First-principles data

At the DFT-PBEsol level, Co3CuIn2 intermetallic (space group P3m1) (remark: another spin order may be lower) shows a net magnetic moment of 4.35 μB per formula unit. According to DFT-r2SCAN, Sr2IrRuFe2Ge4 (space group C222) (remark: another spin order may be lower) has a net magnetic moment of 5.01 μB per formula unit. At the DFT-r2SCAN level, Ti2CN (space group Imma) shows a net magnetic moment of 0.00 μB per formula unit. At the DFT-r2SCAN level, ScNbPt2Sn2 intermetallic (space group I-42d) shows a net magnetic moment of 0.00 μB per formula unit. At the DFT-r2SCAN level, Cu2V3BiO8 (copper vanadium bismuth oxide) (space group P-1) (remark: another spin order may be lower) shows a net magnetic moment of 3.00 μB per formula unit. According to DFT-HSE06, pyrite-type MgTe2 has a net magnetic moment of 0.00 μB per formula unit. At the DFT-r2SCAN level, Ca2FePt4Ge3 (calcium iron platinum germanide) (space group P-4m2) shows a net magnetic moment of 2.77 μB per formula unit. According to DFT-HSE06, Ca3GaAs3 (calcium gallium arsenide) (space group Pnma) has a net magnetic moment of 0.00 μB per formula unit. At the DFT-PBE level, CsHo2CuSe4 (space group Cmcm) (remark: 4f moments left out) shows a net magnetic moment of 0.00 μB per formula unit. At the DFT-PBEsol level, Mg17Ta8N24 (magnesium tantalum nitride) (space group C2/m) shows a net magnetic moment of 0.00 μB per formula unit. According to r²SCAN+U+rVV10, K3TlMn2Br8 (potassium thallium manganese bromide) (space group P-3m1) has a net magnetic moment of 0.00 μB per formula unit. According to DFT-r2SCAN, Eu2SiS4 (space group P21/m) has a net magnetic moment of 14.0 μB per formula unit. According to DFT-r2SCAN, Ni5Au intermetallic (space group P4/mmm) (remark: another spin order may be lower) has a net magnetic moment of 3.58 μB per formula unit. At the r²SCAN+rVV10 level, Hg8Cd15SnSe8S16 (space group P1) shows a net magnetic moment of 0.00 μB per formula unit. At the HSEsol level, VI2 (vanadium iodide) (space group P-3m1) (remark: other calculations of this phase find no net moment) shows a net magnetic moment of 3.0 μB per formula unit. At the DFT-r2SCAN level, Ca3ZnAl4O10 (calcium zinc aluminum oxide) (space group Pca21) shows a net magnetic moment of 0.00 μB per formula unit. At the r²SCAN+rVV10 level, Gd3BiO4Br4 (space group Amm2) shows a net magnetic moment of 0.00 μB per formula unit. According to DFT-PBEsol, GaPb2Sb (space group I-42d) has a net magnetic moment of 0.00 μB per formula unit. At the DFT-PBEsol level, Ce2LiCuO2S2 (space group P21/m) (remark: another spin order may be lower) shows a net magnetic moment of 1.98 μB per formula unit. According to PBEsol+SOC, LiUN2 (lithium uranium nitride) (space group I41/amd) (remark: other calculations of this phase find no net moment) has a net magnetic moment of 0.76 μB per formula unit. According to r²SCAN+U, Ni3OF5 (space group Pmn21) has a net magnetic moment of 0.00 μB per formula unit. At the DFT-r2SCAN level, MoMnFe (space group Imma) shows a net magnetic moment of 1.12 μB per formula unit. At the r²SCAN+rVV10 level, RaAg2HgSb2 (radium silver mercury antimonide) (space group P21/m) shows a net magnetic moment of 0.00 μB per formula unit. According to DFT-r2SCAN, Ti6V9Al intermetallic (space group Pm-3m) has a net magnetic moment of 0.00 μB per formula unit.